Calculated properties

The 121Sb Mössbauer spectrum of CuSnSbS4 (Imma, No. 74) was studied in r2SCAN, where its isomer shift against InSb (Sb) equals -8.80 mm/s, its quadrupole coupling (Sb) equals 1.28 mm/s, its field gradient Vzz (Sb) equals -2.91 ×10²¹ V/m² and its field gradient's asymmetry (Sb) equals 0.31.
Ti11Ir4Zn9 (Cmmm, No. 65) was studied in r2SCAN, where its resistivity times mean free path along worst axis equals 63.7 ×10⁻¹⁶ Ω m² and its spin polarisation of current equals -2 %.
Within r2SCAN, LaAu3Si2 (C2/m, No. 12) is found to have a states at Fermi level with spin-orbit coupling of 0.33 per eV per atom.
Within r²SCAN+rVV10 with HSE06 band edges, the point defect O_Cl in C11H16Cl3N5Pd (P-1, No. 2) (2i site at (0.05, 0.89, 0.79)) is found to have a unpaired electrons (charge 0) of 1 and a unpaired electrons (charge -1) of 0.00.
zinc-blende BP (F-43m) was studied in r2SCAN, where its specific heat at 300 K equals 0.700 J/(g K).
Within HSEsol, GaAsO4 (I-4, No. 82) (constrained to the GaVO4 lattice) is found to have a calculated smallest direct gap of 4.816 eV.
Within HSE12s, Ti3Rh (Fm-3m, No. 225) (remark: not the ground state; without LO-TO splitting) is found to have a highest zone-center phonon frequency of 260 cm⁻¹.
Within HSE06, the Si0.75Ge0.25/Si(001) heterojunction with Al on an interfacial Ge or Si site (2D concentration of 1.69×10¹⁴ atoms per cm²) (remark: the alloy is an ordered stand-in) is found to have an energy relative to the main interface site (in place of Si, in the interior of Si) of 0.19 eV, an energy relative to the main interface site (in place of Si, in the first atomic layer of Si0.75Ge0.25) of 0.05 eV, an energy relative to the main interface site (in place of Si, in the second atomic layer of Si0.75Ge0.25) of 0.00 eV and an energy relative to the main interface site (in place of Si, in the interior of Si0.75Ge0.25) of -0.04 eV.